Compound; Symmetry; Theory; Result
Ba2RuZnN; P4/mmm; r²SCAN+rVV10; "imaginary part of the dielectric constant due to interband transitions at 0.5 eV 4.4; imaginary part of the dielectric constant due to interband transitions at 0.75 eV 14; imaginary part of the dielectric constant due to interband transitions at 1 eV 26; imaginary part of the dielectric constant due to interband transitions at 1.25 eV 29; imaginary part of the dielectric constant due to interband transitions at 1.5 eV 22; imaginary part of the dielectric constant due to interband transitions at 2 eV 11"
Au5As; Amm2, No. 38; r2SCAN meta-GGA; "imaginary part of the dielectric constant due to interband transitions at 0.5 eV 73; imaginary part of the dielectric constant due to interband transitions at 0.75 eV 66; imaginary part of the dielectric constant due to interband transitions at 1 eV 56; imaginary part of the dielectric constant due to interband transitions at 1.25 eV 45; imaginary part of the dielectric constant due to interband transitions at 1.5 eV 35; imaginary part of the dielectric constant due to interband transitions at 2 eV 18"
Ti3PtN; R-3c, No. 167; r2SCAN meta-GGA; "imaginary part of the dielectric constant due to interband transitions at 0.5 eV 46; imaginary part of the dielectric constant due to interband transitions at 0.75 eV 45; imaginary part of the dielectric constant due to interband transitions at 1 eV 39; imaginary part of the dielectric constant due to interband transitions at 1.25 eV 34; imaginary part of the dielectric constant due to interband transitions at 1.5 eV 25; imaginary part of the dielectric constant due to interband transitions at 2 eV 18"
TbRh2B2C; I4/mmm, No. 139; r2SCAN meta-GGA; "imaginary part of the dielectric constant due to interband transitions at 3 eV 15; imaginary part of the dielectric constant due to interband transitions at 5 eV 7.0"
BaPt6Al12; R-3m, No. 166; r2SCAN meta-GGA; "imaginary part of the dielectric constant due to interband transitions at 0.5 eV 39; imaginary part of the dielectric constant due to interband transitions at 0.75 eV 33; imaginary part of the dielectric constant due to interband transitions at 1 eV 37; imaginary part of the dielectric constant due to interband transitions at 1.25 eV 32; imaginary part of the dielectric constant due to interband transitions at 1.5 eV 31; imaginary part of the dielectric constant due to interband transitions at 2 eV 24"
LaRhSn; C2/m, No. 12; r2SCAN meta-GGA; "imaginary part of the dielectric constant due to interband transitions at 0.5 eV 34; imaginary part of the dielectric constant due to interband transitions at 0.75 eV 30; imaginary part of the dielectric constant due to interband transitions at 1 eV 32; imaginary part of the dielectric constant due to interband transitions at 1.25 eV 22; imaginary part of the dielectric constant due to interband transitions at 1.5 eV 23; imaginary part of the dielectric constant due to interband transitions at 2 eV 16"
LaAs2P; Pm, No. 6; r2SCAN meta-GGA; "imaginary part of the dielectric constant due to interband transitions at 3 eV 14; imaginary part of the dielectric constant due to interband transitions at 5 eV 11"
ScZrFeCo; F-43m, No. 216; r2SCAN meta-GGA; "imaginary part of the dielectric constant due to interband transitions at 0.5 eV 23; imaginary part of the dielectric constant due to interband transitions at 0.75 eV 27; imaginary part of the dielectric constant due to interband transitions at 1 eV 38; imaginary part of the dielectric constant due to interband transitions at 1.25 eV 37; imaginary part of the dielectric constant due to interband transitions at 1.5 eV 31; imaginary part of the dielectric constant due to interband transitions at 2 eV 22"
La2PdAl7; P-4m2; r2SCAN meta-GGA; "imaginary part of the dielectric constant due to interband transitions at 0.5 eV 53; imaginary part of the dielectric constant due to interband transitions at 0.75 eV 55; imaginary part of the dielectric constant due to interband transitions at 1 eV 47; imaginary part of the dielectric constant due to interband transitions at 1.25 eV 42; imaginary part of the dielectric constant due to interband transitions at 1.5 eV 39; imaginary part of the dielectric constant due to interband transitions at 2 eV 27"
Nb2Pd8In; C2/m, No. 12; r2SCAN meta-GGA; "imaginary part of the dielectric constant due to interband transitions at 3 eV 21; imaginary part of the dielectric constant due to interband transitions at 5 eV 7.6"
LaPd6Al; P4/mmm, No. 123; r2SCAN meta-GGA; "imaginary part of the dielectric constant due to interband transitions at 3 eV 16; imaginary part of the dielectric constant due to interband transitions at 5 eV 7.7"
Ba2NiPd3Sb4; P-4m2, No. 115; r2SCAN meta-GGA; "imaginary part of the dielectric constant due to interband transitions at 0.5 eV 54; imaginary part of the dielectric constant due to interband transitions at 0.75 eV 35; imaginary part of the dielectric constant due to interband transitions at 1 eV 28; imaginary part of the dielectric constant due to interband transitions at 1.25 eV 14; imaginary part of the dielectric constant due to interband transitions at 1.5 eV 9.9; imaginary part of the dielectric constant due to interband transitions at 2 eV 7.6"
HfCrB2; Amm2, No. 38; r2SCAN meta-GGA; "imaginary part of the dielectric constant due to interband transitions at 0.5 eV 34; imaginary part of the dielectric constant due to interband transitions at 0.75 eV 61; imaginary part of the dielectric constant due to interband transitions at 1 eV 47; imaginary part of the dielectric constant due to interband transitions at 1.25 eV 41; imaginary part of the dielectric constant due to interband transitions at 1.5 eV 36; imaginary part of the dielectric constant due to interband transitions at 2 eV 22"
LaNiPtAl; R3m, No. 160; r2SCAN meta-GGA; "imaginary part of the dielectric constant due to interband transitions at 3 eV 9.1; imaginary part of the dielectric constant due to interband transitions at 5 eV 5.5"
MgRh2; P63/mmc; r2SCAN meta-GGA; "imaginary part of the dielectric constant due to interband transitions at 0.5 eV 53; imaginary part of the dielectric constant due to interband transitions at 0.75 eV 48; imaginary part of the dielectric constant due to interband transitions at 1 eV 57; imaginary part of the dielectric constant due to interband transitions at 1.25 eV 44; imaginary part of the dielectric constant due to interband transitions at 1.5 eV 32; imaginary part of the dielectric constant due to interband transitions at 2 eV 22"
La2YMg5; I4/mmm; r2SCAN meta-GGA; "imaginary part of the dielectric constant due to interband transitions at 0.5 eV 61; imaginary part of the dielectric constant due to interband transitions at 0.75 eV 50; imaginary part of the dielectric constant due to interband transitions at 1 eV 35; imaginary part of the dielectric constant due to interband transitions at 1.25 eV 30; imaginary part of the dielectric constant due to interband transitions at 1.5 eV 25; imaginary part of the dielectric constant due to interband transitions at 2 eV 20"
FeNi3; Cmmm; r2SCAN meta-GGA; "imaginary part of the dielectric constant due to interband transitions at 3 eV 16; imaginary part of the dielectric constant due to interband transitions at 5 eV 4.9"
V2MnFe; P4/mmm; r2SCAN meta-GGA; "imaginary part of the dielectric constant due to interband transitions at 3 eV 21; imaginary part of the dielectric constant due to interband transitions at 5 eV 9.6"
HfZnGa; C2/m, No. 12; r2SCAN meta-GGA; "imaginary part of the dielectric constant due to interband transitions at 0.5 eV 38; imaginary part of the dielectric constant due to interband transitions at 0.75 eV 30; imaginary part of the dielectric constant due to interband transitions at 1 eV 28; imaginary part of the dielectric constant due to interband transitions at 1.25 eV 22; imaginary part of the dielectric constant due to interband transitions at 1.5 eV 18; imaginary part of the dielectric constant due to interband transitions at 2 eV 18"
CaPd2AsP; I4mm, No. 107; r2SCAN meta-GGA; "imaginary part of the dielectric constant due to interband transitions at 0.5 eV 21; imaginary part of the dielectric constant due to interband transitions at 0.75 eV 14; imaginary part of the dielectric constant due to interband transitions at 1 eV 13; imaginary part of the dielectric constant due to interband transitions at 1.25 eV 13; imaginary part of the dielectric constant due to interband transitions at 1.5 eV 10; imaginary part of the dielectric constant due to interband transitions at 2 eV 16"
PdSnBi; F-43m, No. 216; r²SCAN+rVV10; "imaginary part of the dielectric constant due to interband transitions at 0.5 eV 40; imaginary part of the dielectric constant due to interband transitions at 0.75 eV 23; imaginary part of the dielectric constant due to interband transitions at 1 eV 27; imaginary part of the dielectric constant due to interband transitions at 1.25 eV 35; imaginary part of the dielectric constant due to interband transitions at 1.5 eV 30; imaginary part of the dielectric constant due to interband transitions at 2 eV 18"
CaPt2Au4; I4/mmm, No. 139; r2SCAN meta-GGA; "imaginary part of the dielectric constant due to interband transitions at 3 eV 12; imaginary part of the dielectric constant due to interband transitions at 5 eV 6.3"
Y3SnN; Pm-3m, No. 221; r2SCAN meta-GGA; "imaginary part of the dielectric constant due to interband transitions at 3 eV 14; imaginary part of the dielectric constant due to interband transitions at 5 eV 7.5"
HfBe; Cmcm; r2SCAN meta-GGA; "imaginary part of the dielectric constant due to interband transitions at 3 eV 7.0; imaginary part of the dielectric constant due to interband transitions at 5 eV 7.9"